ordered Mg₀.₅Hg₀.₅Se [Cm]
functional: r²SCAN+rVV10
energy above the convex hull: 58 meV per atom
E_coh: 2.80 eV per atom
D_calc: 6.38 g/cm3
formation energy with SOC: -0.809 eV per atom

Cs₂SeCl₆ [Fm3̄m]
functional: r²SCAN+rVV10
average QTAIM charge of Cs: 0.88 e
average QTAIM charge of Se: 1.27 e
average QTAIM charge of Cl: -0.50 e

ZrTaSn [P4/nmm]
functional: r²SCAN
unscreened plasma frequency: 3.86 eV
root-mean-square Fermi velocity: 5.05 ×10⁵ m/s
electrical resistivity times electron MFP: 18.7 ×10⁻¹⁶ Ω m²
minimum plasma energy ħω_p: 2.59 eV
maximum plasma frequency: 4.36 eV
electrical resistivity times electron mean free path (ρ·λ) for transport along the best axis: 15.7 ×10⁻¹⁶ Ω m²

CrPaTe4 [C2/m]
functional: r²SCAN+rVV10
mean atomic volume: 32.2 Å^3/atom

Co₆Hf₂B, (111) surface slab, around 9 Å in thickness, indices relative to the ordered structure's axes
functional: r²SCAN
net magnetization: 0.53 Bohr magnetons per atom

Au₂CoF₈ [P2₁/c]
functional: r²SCAN+U
electron effective mass me* at 26° to [101]: 0.95 mₑ
electron effective mass me* at 11° to [101̄]: 2.1 mₑ

AgI₃ [R3̄m], external pressure of 1.5 GPa
functional: MS0
theoretical energy gap: 0.22 eV

Co2HfGa [P4/mmm]
functional: r²SCAN
Im ε_inter at ħω = 3 eV: 19
Im ε_inter at ħω = 5 eV: 12

Cd2P3I [C2/c], (010) surface, 9.3 Å film
functional: HSE06
E_vac − E_CBM: 4.00 eV

RhY₈Ge₃Te₄ [R3̄m]
functional: r²SCAN+rVV10
Y-4d N(EF) per eV per Y atom: 0.66
Rh-4d N(EF) per eV per Rh atom: 0.21
Ge-4s N(EF) per eV per Ge atom: 0.006
Ge-4p N(EF) per eV per Ge atom: 0.12
Te-5s N(EF) per eV per Te atom: 0.009
Te-5p N(EF) per eV per Te atom: 0.047

F-43m ZnS(110) on Pmc21 AlInN2(100) [wurtzite (11-20)]
functional: r²SCAN+rVV10 with HSE06 band edges
Ev(film) - Ev(substrate): 0.10 eV
Ec(film) - Ec(substrate): 0.99 eV

C₇H₇BrO [P2₁]
functional: r²SCAN+rVV10
zz component of the O electric-field-gradient tensor in its principal axis system: -15.7 ×10²¹ V/m²
O-site field-gradient asymmetry parameter: 0.96
magnitude of CQ(O): 9.70 MHz
highest ν_NQR(O): 2.58 MHz
zz component of the Br electric-field-gradient tensor in its principal axis system: 72.6 ×10²¹ V/m²
Br-site field-gradient asymmetry parameter: 0.10

MgSrGe [Pnma]
functional: HISS
theoretical energy gap: 0.53 eV

BiPd₂ [I4/mmm]
functional: r²SCAN
density of states at the Fermi level: 0.39 per eV per atom

chalcopyrite MgGeAs₂, native Ge interstitial
functional: r²SCAN with HSE06 band edges
remark: further charges may be stable
N_unpaired (q = +2): 0.00
N_unpaired (q = +1): 1
N_unpaired (q = 0): 0.00

B₄AsP₃ [I4̄2m]
functional: HSE06
ΔEf: -0.39 eV per atom

WLaBaLiO₆ [R3]
functional: r²SCAN
D_calc: 7.19 g/cm3
energy relative to the most stable decomposition products: 26 meV per atom
E_coh: 6.23 eV per atom

ZrBa₆S₈(2 1 0) surface [Fm3̄m], S-terminated, with Ba₄S₂ beneath, from the bulk band edges
functional: r²SCAN+rVV10
surface ionization potential: 4.53 eV

rock-salt CaO [Fm-3m], -3.6% biaxial strain in the (110) plane
functional: rVV10
CBM effective mass: 0.56 mₑ
lab value: unstrained CaO (phase not stated): electron mass 0.68 m_e (700 to 800 K, polaron, Hall mobility)

V2I3Br3 [Pm]
functional: r²SCAN+U+rVV10
energy offset ΔE to the next same-spin valence band: 0.01 eV

Ag2PdCl4 [Cmce], electrons
functional: HSE06 with spin–orbit coupling
maximum power factor per unit relaxation time (PF/τ) at room temperature: 9.2 ×10¹⁰ W/(m K² s)
maximum power factor per unit relaxation time (PF/τ) at 600 K: 9.1 ×10¹⁰ W/(m K² s)
maximum power factor per unit relaxation time (PF/τ) at 900 K: 7.2 ×10¹⁰ W/(m K² s)

Fr2VSe2S [C2/m]
functional: HSE06
theoretical smallest direct gap: 2.17 eV
theoretical band-gap energy (incl. SOC): 2.08 eV
theoretical minimum direct band gap with spin-orbit coupling: 2.16 eV

Au₂Pd₄Ti [C2/m]
functional: r²SCAN
bare conduction-electron plasma energy Ep: 3.78 eV
smallest eigenvalue of the unscreened plasma frequency tensor: 3.44 eV
lowest volume plasmon energy Ep: 22.81 eV
negative of the ratio of the real to the imaginary part of the permittivity at 633 nm: 0.01
solar energy absorption of an opaque layer: 35 %
visible light transmittance of a 10 nm film: 11 %

Ag₂MgBa₂ [C2/m]
functional: r²SCAN
Ba-5d N(EF) per eV per Ba atom: 0.95
Ag-4d N(EF) per eV per Ag atom: 0.027

GaZnPdSr [R3m]
functional: r²SCAN+rVV10
average DOS within approximately ±0.4 eV of the Fermi level: 0.421 states/eV per atom

Au₃Eu₇ [P6₃mc], Eu-151 Moessbauer spectrometry
functional: r²SCAN
mean IS (vs. EuF₃): -5.7 mm/s

InAuAg₂Sc₄ [R3̄m]
functional: r²SCAN
ΔEf: -0.51 eV per atom

Pd₅SrP₃ [Cmcm]
functional: r²SCAN
Pd 4d orbital occupancy per atom: 9.2
DOS-weighted average of E − EF over occupied Pd 4d states: -3.69 eV
P 3p orbital occupancy per atom: 3.7
DOS-weighted average of E − EF over occupied P 3p states: -4.44 eV

SrGeS₂ [Pm], calculated at 300 K
functional: r²SCAN
κ_lat: 2.5 W/mK
isotopically pure κph: 2.6 W/mK
polycrystalline lattice thermal conductivity (100 nm grain size): 2.0 W/mK
lattice thermal diffusivity: 1.5 mm²/s
constant-volume heat capacity: 1.65 MJ/(m³ K)
mode-heat-capacity-weighted average anharmonic linewidth as a percentage of frequency: 3.5

Sc₂ZnAg₂S₅ [Cm]
functional: PBEsol
ΔEf: -1.03 eV per atom

Ir₃HfSc₂(1 1 0) surface [P4/mmm], film thickness 4.4 Å
functional: PBEsol
work function φ: 3.98 eV

1T-TiS2 [P-3m1], Zn substituting for Ti, 1 in 9
functional: vdW-DF-cx
theoretical E_LUMO − E_HOMO: 0.000 eV